Computed values

CaLa2TiO6 (P2_1/c, no. 14), temperature: 300 K
functional: r2SCAN
cubic forces at classical thermal displacements percent of harmonic: 14
four phonon percent of heat carrying phonons scattering: 10
tunnelling percent of conductivity: 17

Ba2Ag2ZnO2Se2 (I4/mmm)
functional: r2SCAN
volume: 20.1 Å³/atom

Mg2NiAg (P4/mmm)
functional: r2SCAN
hydrostatic bulk modulus: 79.3 GPa

Cmc21 Ag5SbS4(110) on Fd-3m C(111), fit 2
functional: r²SCAN+rVV10 with HSE06 band edges
conduction offset (film less substrate): -2.87 eV

C14H14N8NiO2 (P21/c)
functional: r²SCAN+rVV10
elastic constant (C44): 12.2 GPa
elastic constant (C55): 7.8 GPa
elastic constant (C66): 17.3 GPa
elastic constant (C15): -3.3 GPa
elastic constant (C25): -7.8 GPa
elastic constant (C35): -1.9 GPa

NbVPd6 (P4/mmm)
functional: r2SCAN
elastic constant (C11): 318 GPa
elastic constant (C12): 99.2 GPa
elastic constant (C13): 152 GPa
elastic constant (C33): 282 GPa
elastic constant (C44): 115 GPa
elastic constant (C66): 65.7 GPa

LaRh3 (R-3m)
functional: r2SCAN
superconducting gap: 0.99 meV
gap spread: 61 %
London penetration depth: 77 nm
coherence length: 31 nm
Sommerfeld coefficient with phonon enhancement: 20 mJ/(K² mol of formula units)
states of both spins at Fermi level: 0.99 per eV per atom

InBi3 (C222, no. 21)
functional: r²SCAN+rVV10
colour CIELAB (L*): 93
colour CIELAB (a*): 0.00
colour CIELAB (b*): 2
colour CIELAB (C*): 2

Mg3P2 (P-3m1, no. 164)
functional: BEEF-vdW
energy of formation: -0.66 eV/atom
experimental value: Mg3P2 (cubic, Ia-3): formation enthalpy = -466 kJ/mol

Ti2MnFeIr2Al2 (P-4m2, no. 115)
functional: r2SCAN
field gradient Vzz (Fe): 0.67 ×10²¹ V/m²
field gradient's asymmetry (Fe): 0.00
field gradient Vzz (Al): 0.27 ×10²¹ V/m²
field gradient's asymmetry (Al): 0.33

(100)-oriented Co7Al12 surface (P-1, no. 2), terminated by Co over 2 Al
functional: r2SCAN
work function: 4.26 eV

LiRuC2O6 (R-3, no. 148)
functional: rMS-RPBEl
remark: doubtful: it includes the strain energy of another functional's geometry
energy of formation: -1.19 eV/atom

orthorhombic ZnGeN2 (Pna21), Ge on Zn's site, in equilibrium with the phases into which the crystal would decompose
functional: r²SCAN with HSE06 band edges
formation energy with Fermi level in mid gap: 0.80 eV

K2MnH6 (Fm-3m, no. 225), Re_Mn defect, substituted fraction x = 1/4
functional: PBEsol+DMFT
largest lasting moment of a d shell in the paramagnet: 3.281 μB
largest instantaneous moment of a d shell: 3.446 μB

AgTa2F11 (Ibam)
functional: r2SCAN
mean Bader basin volume (Ag): 18.6 Å³
mean Bader basin volume (Ta): 8.8 Å³
mean Bader basin volume (F): 14.5 Å³

LiTi13Al26 (Pmmm, no. 47)
functional: r2SCAN
bulk modulus: 112 GPa